First-principles data

We ran r2SCAN on a-W75Zr25 (remark: a learned potential made the glass; some cells are partly ordered; this method failed its lab check) and found that its total thermal conductivity κ_tot at 100 K is 2.15 W/mK, its total thermal conductivity κ_tot at 150 K is 3.05 W/mK, its total thermal conductivity κ_tot at 200 K is 3.91 W/mK, its total thermal conductivity κ_tot at 250 K is 4.77 W/mK, its total thermal conductivity κ_tot at 400 K is 7.37 W/mK and its total thermal conductivity κ_tot at 500 K is 9.13 W/mK.